## P4/nmm BiOCl(001) on F-43m NbRuSb(100)
r2SCAN+rVV10 with HSE06 band edges results
valence offset (film less substrate): -3.01 eV

## C36H34N2 in P-1, no. 2
r2SCAN+rVV10 results
mean electron mass: 17.00 electron masses

## C4H7N8NaO3 in P-1, no. 2
r2SCAN+rVV10 results
nearest neighbours (O–H): 0.97 Å
nearest neighbours (N–H): 1.02 Å
nearest neighbours (C–O): 1.25 Å
nearest neighbours (N–N): 1.30 Å
nearest neighbours (C–N): 1.32 Å
nearest neighbours (Na–O): 2.33 Å

## SnGa4S7 in Pc, no. 7
r²SCAN results
remark: without LO-TO splitting
top optical phonon: 405 cm⁻¹

## PuNp3Tl3Se8 in R-3m, no. 166
r2SCAN+rVV10 results
sizes of spin moments (with spin-orbit coupling, Np): 3.40 μB
sizes of spin moments (with spin-orbit coupling, Pu): 4.51 μB
net spin moment (with spin-orbit coupling): 15.49 μB per formula unit

## MnLa2BaN4 in Cmcm, no. 63
r²SCAN results
remark: has imaginary modes
most imaginary phonon frequency: -35 cm-1
highest phonon frequency: 693 cm-1

## Pu2CoCuO8 in Cmmm, no. 65
r2SCAN+U shifted to the HSE06 gap results
refractive index at long wavelengths: 2.86
electronic permittivity: 8.18
birefringence at long wavelengths: 0.786
birefringence at 589 nm: 0.741
onset of direct absorption at 1 per μm: 1.91 eV
computed onset above band gap: 0.09 eV

## HfGeBr4Cl2 in P1, no. 1
r²SCAN results
net moment: 0.0 μB per atom

## AlGa2Y6 (10-10) surface in P-62m, no. 189, 20.2 Å thin film
BEEF-vdW results
density of states within about 0.2 eV of the Fermi level: 1.415 states/eV per atom

## tetragonal IrTi, -2.4% strain applied along the [001] axis
GGA-PBEsol results
density of states within about 0.2 eV of the Fermi level: 0.974 states/eV per atom
mean Fermi velocity: 4.211 10⁵ m/s
uniaxial stress, positive in tension: -4.842 GPa

## MgTlCl3 in Pnma, no. 62
r2SCAN+rVV10 results
energy above hull: 0.0 meV/atom
cohesive energy: 3.47 eV/atom
density: 4.59 g/cm³
formation energy with spin-orbit coupling: -1.814 eV/atom

## GaPu3 in Pm-3m, no. 221
r²SCAN results
states at the Fermi level per eV per atom of its element (Pu 6d): 0.26
states at the Fermi level per eV per atom of its element (Pu 5f): 0.44
states at the Fermi level per eV per atom of its element (Ga 4s): 0.004
states at the Fermi level per eV per atom of its element (Ga 4p): 0.23

## Al2GaCa6 in Immm, no. 71
r²SCAN results
nearest neighbours (Al–Al): 2.60 Å
nearest neighbours (Ca–Al): 3.17 Å
nearest neighbours (Ca–Ga): 3.26 Å

## Zr6CN5 in C2/m
r²SCAN results
resistivity times mean free path along worst axis: 12.6 ×10⁻¹⁶ Ω m²

## NbYN2 in P6_3/mmc, no. 194
r²SCAN results
energy of formation: -1.6 eV per atom

## Ga2Sr2BaGe2 in Immm, no. 71
r²SCAN results
electron phonon coupling lambda: 0.42
three lowest branches share of lambda: 41 %
superconducting temperature: 0.30 K
superconducting temperature anisotropic: 0.41 K
superconducting temperature by McMillan's formula: 0.34 K
superconducting temperature by Allen and Dynes formula: 0.34 K